According to PET-MAD, in a cluster expansion on structures that the potential relaxed and DFT didn't, chalcopyrite BeSnAs2 in I-42d (pair: Be Sn) has a disordering temperature by a learned potential's cluster expansion of 1640 K, a temperature of full disorder by a learned potential's cluster expansion of 1660 K, a share of antisites at 1000 K by a learned potential's cluster expansion of 0.0 % and an ordering energy by a learned potential's cluster expansion of 86 meV per atom.